Computed values

1. hexagonal AsGaOSr (P6_3mc): r2SCAN mean on site force constant (Sr) 105 N/m, mean on site force constant (Ga) 194 N/m, mean on site force constant (As) 137 N/m, mean on site force constant (O) 158 N/m